Simulation summary

With r²SCAN+U, we obtain for triclinic Tc2NiCsO8 (P-1, #2) a magnetic moment per formula unit of 1.00 μB.

With r2SCAN, we obtain for half-Heusler SnNiZr (F-43m, #216) a magnetic moment of 0.00 μB/formula unit.

With r2SCAN, we obtain for monoclinic In2Zn3Te6 (C2, #5) a net magnetic moment of 0.00 μB/formula unit.

With HSEsol, we obtain for Fe2O3 (R-3c) (remark: other calculations of this phase find no net moment) a magnetic moment per formula unit of 2.0 μB.

With r2SCAN, we obtain for trigonal Cd2KF6 (P-31m, #162) a net moment of 1.00 μB/formula unit.

Calculations on cubic TaK2SbO6 (Fm-3m, #225) with PBE yield a total spin moment of 0.00 μB/formula unit.

Calculations on monoclinic Ga2Cu9Pt2IrNi2 (P2/m, #10) with r²SCAN+rVV10 yield a total spin moment per formula unit of 0.00 μB.

Calculations on Cs2KVF6 (Fm-3m) with LDA yield a net moment of 2.0 μB/formula unit.

Calculations on B20 CrSi with LAK (remark: in its own antiferromagnetic order) yield a total magnetic moment per formula unit of 0.00 μB.

Calculations on Ba2LaNbO6 (C2/m) with r2SCAN yield a net moment per formula unit of 0.00 μB.

Calculations on rhombohedral Ti2Si3C3Sn2 (R3m, #160) with LDA (remark: another spin order may be lower) yield a total magnetic moment per formula unit of 0.53 μB.

With r2SCAN, we obtain for tetragonal Sn2In2Cu (P4bm, #100) a net magnetic moment of 0.00 μB/formula unit.

With HSE06, we obtain for rhombohedral InLiO2 (R-3m, #166) a magnetic moment per formula unit of 0.00 μB.

Calculations on SmNbB4 (P6/mmm) with r2SCAN (remark: 4f moments left out) yield a total magnetic moment of 0.00 μB/formula unit.

Calculations on orthorhombic CrZnO4 (Cmcm, #63) with r2SCAN yield a total spin moment of 0.00 μB per formula unit.

Calculations on rhombohedral MnAl4CuSe8 (R3m, #160) with HSE06 (remark: another spin order may be lower) yield a magnetic moment of 4.00 μB per formula unit.